Computed values

With DFT (PBE), we obtain for TaTiHf2Si4 in Pmm2 a cell volume V of 131.9 Å³ and a number of formula units Z of 1.
With DFT (r2SCAN), we obtain for Al5NbTi2 in Pmmm a cell volume V (8 atoms) of 127.7 Å³.
With DFT (PBEsol), we obtain for 4H-Ge a cell volume V (8 atoms) of 182.2 Å³.
With DFT (PBEsol), we obtain for RuTi2Si2 in P4/mbm a cell volume V of 143.2 Å³, a number of atoms in the cell of 10 and a volume per atom of 14.32 Å³.